Calculated properties

Task: estimate the r2SCAN meta-GGA result for ScMgCu4In2 [P4/mmm].
Answer: mean Bader charge (Sc) 1.50 e, mean Bader charge (Mg) 1.60 e, mean Bader charge (Cu) -0.68 e and mean Bader charge (In) -0.20 e

Task: estimate the r2SCAN meta-GGA result for Nb2Co3Ru3 [Pmmm].
Answer: nearest neighbours (Co–Ru) 2.63 Å, nearest neighbours (Nb–Co) 2.65 Å and nearest neighbours (Nb–Ru) 2.65 Å

Task: estimate the rev-vdW-DF2 result for arsenic trichloride (AsCl3) [R-3] (pressure: 4 GPa) (remark: without LO-TO splitting).
Answer: highest zone-center phonon 346 cm-1

Q: What does r2SCAN meta-GGA give for the (001) face of titanium(IV) carbonate (Ti(CO3)2) [P2_1/c] (top layer half a plane of O, then C, 2 O, Ti, 2 O, C and 2 O)?
A: The surface energy is 0.55 J/m2.

Task: estimate the r²SCAN + SOC result for holes in AlSiSe3 [P-31m].
Answer: Seebeck coefficient at 600 K (doping 1e+18 per cm³) 730 μV/K, Seebeck coefficient at 600 K (doping 1e+19 per cm³) 531 μV/K, Seebeck coefficient at 600 K (doping 1e+20 per cm³) 332 μV/K and Seebeck coefficient at 600 K (doping 1e+21 per cm³) 132 μV/K

Task: estimate the r²SCAN+rVV10 result for NiAsTe4 [P2/m].
Answer: quadrupole coupling size (As) 30.9 MHz and highest NQR line (As) 15.5 MHz

Q: What does r2SCAN meta-GGA give for PrCd2 [P6/mmm]?
A: The width of hyperbolic range is 0.00 eV and the mean interband ε2 from 800 to 2500 nm is 27.

Q: What does DFT (PBEsol) give for half-Heusler TiNiSn [F-43m]?
A: The formation energy is -0.58 eV/atom.

Task: estimate the PBEsol+D3(BJ) result for CdHg3STe3 [Amm2] ((001) in-plane biaxial strain of +0.8%).
Answer: theoretical band gap 0.00 eV

Task: estimate the HSE06 hybrid DFT result for silver carbonate (Ag2CO3) [P2_1/m] (+2.25% [001]/[010] shear strain).
Answer: lowest optical phonon at the zone centre (negative if imaginary) 18.49 cm⁻¹

Q: What does r²SCAN with HSE06 band edges give for the V_{Na} defect in β-sodium borohydride [P4_2/nmc]?
A: The transition level above valence band (+1/-1) is 2.70 eV and the transition level below conduction band (+1/-1) is 4.92 eV.

Q: What does HSE06 hybrid DFT give for Ra2Ti3Ta4O18 [P2_1/c]?
A: The theoretical least direct gap is 4.61 eV.